DFT results

r2SCAN+rVV10 gives C15H9BrClN2O3Re in P-1, No. 2 an electron mass (at 17° from [10−1]) of 4.1 m_e, an electron mass (at 10° from [101]) of 11 m_e and an electron mass (at 8° from the normal to the ac plane) of 26 m_e.
DFT (r2SCAN) predicts that LiMgInMo3O12 in P-1, No. 2 has an electron mass (at 5° from a) of 2.4 m_e, an electron mass (at 11° from the normal to the ab plane) of 8.3 m_e and an electron mass (normal to the ac plane) of 21 m_e.
DFT (r2SCAN) predicts that KCe(NH2)4 in C2/c, No. 15 has an electron mass (along b) of 0.53 m_e, an electron mass (at 4° from a) of 0.56 m_e and an electron mass (at 4° from the normal to the ab plane) of 0.59 m_e.
r2SCAN+rVV10 gives cesium gallium zirconium bromide (CsGaZrBr6) in P-31c, No. 163 an electron mass (in the ab plane) of 9.9 m_e and an electron mass (along c) of 34 m_e.
DFT (r2SCAN) gives CsPdRhF6 in Imma an electron mass (along a) of 0.86 m_e, an electron mass (along c) of 29 m_e and an electron mass (along b) of 49 m_e.
r2SCAN+rVV10 predicts that lithium terbium telluride (LiTbTe2) in P-3m1, No. 164 has an electron mass (in the ab plane) of 0.38 m_e and an electron mass (along c) of 1.1 m_e.
r2SCAN+rVV10 predicts that K3MgIn3Cl8 in R-3m has an electron mass (in the ab plane) of 2.3 m_e and an electron mass (along c) of 1.2 m_e.
DFT (r2SCAN) gives Li3PaO4 in I4/mmm an electron mass (in the ab plane) of 14 m_e.
r2SCAN+rVV10 gives C9H13CuN4S4 in P-1 an electron mass (at 6° from b) of 6.6 m_e and an electron mass (at 12° from [101]) of 27 m_e.
DFT (r2SCAN) gives barium zirconium nitride (BaZrN2) in I-42d, No. 122 an electron mass (in the ab plane) of 0.92 m_e and an electron mass (along c) of 11 m_e.
r2SCAN+rVV10 predicts that rubidium lanthanum indium sulfide (Rb3La2InS6) in C2/m, No. 12 has an electron mass (along b) of 0.58 m_e, an electron mass (along a) of 0.59 m_e and an electron mass (normal to the ab plane) of 44 m_e.
r2SCAN+rVV10 predicts that WMoTeSe3 in P3m1, No. 156 has an electron mass (in the ab plane) of 0.52 m_e.